Calculated properties

According to r2SCAN, La2SiO5 [P21/c] has a magnetic moment of 0.00 μB per atom.
According to r2SCAN+U+rVV10, H₂O₅V₂ [C2/m] has an energy above hull of 46 meV/atom and a density of 3.58 g/cm³.
At the r2SCAN+rVV10 level, an InGaP₂(100) [P-4m2] [zincblende (110)]/RhF₃(10-14) [R-3c] stack shows a work of separation of 2.17 J/m², a shortest distance across of 1.84 Å and an interface dipole of -2.98 eV.
According to r2SCAN+SOC, FePt2Cu [Pmmm] has an orbital moments (spins along b, Cu) of -0.002 μB.